Calculated properties

[r2SCAN] Ca7Sr5 in #25: volume per atom = 48.5 Å³ per atom
[r2SCAN] OScSe2Y in #129, T/K = 600: lattice contribution to the thermal conductivity along a within one grain of size 100 nm = 3.6 W m⁻¹ K⁻¹, grain-interior phonon thermal conductivity parallel to b at 100 nm grain size = 3.6 W m⁻¹ K⁻¹, κL ∥ c (within one 100 nm grain) = 0.78 W m⁻¹ K⁻¹